[r2SCAN meta-GGA] Mn7CuO8 (P4/mmm) (remark: not the ground state): energy of formation = -1.71 eV/atom
[r2SCAN meta-GGA] Ba2MgF6 (P-3m1): energy of formation = -4.07 eV/atom
[r²SCAN+U] YxLa1−xCoO3 (x = 0.5) (Pnma), random-alloy phase: energy of formation = -2.54 eV/atom
[DFT (PBEsol)] Sr2TiPtO6 (P4/mbm): energy of formation = -2.45 eV/atom
[r²SCAN+U] Cs2NpO2(SO4)2 (P21/c): energy of formation = -2.24 eV/atom
[r²SCAN+SOC] BaPt4Si4 (I4/m) (remark: doubtful: it includes the strain energy of another functional's geometry): energy of formation = -0.85 eV/atom
[MS2] CeTe3 (Cmcm): energy of formation = -1.10 eV/atom
[r2SCAN meta-GGA] Na3GaSn3S8 (R-3m): energy of formation = -0.80 eV/atom
[r²SCAN+rVV10] Fr6PoO6 (R-3): energy of formation = -1.33 eV/atom
[r²SCAN+rVV10] Cs10AlO5 (Pnnm): energy of formation = -1.43 eV/atom
[HSE06 hybrid DFT] Mg7Ni4V4O17 (P-1): energy of formation = -2.44 eV/atom
[r²SCAN+U] La4MgMo2O12 (P-1): energy of formation = -3.12 eV/atom
[r2SCAN meta-GGA] Li4PaPu3S8 (R-3m): energy of formation = -1.86 eV/atom
[DFT (PBEsol)] MgPtGe (F-43m): energy of formation = -0.57 eV/atom
[DFT-LDA] Lu3FeSb (Pm-3m): energy of formation = -0.25 eV/atom
[DFT (PBEsol)] CrPt6Mn (P4/mmm): energy of formation = -0.28 eV/atom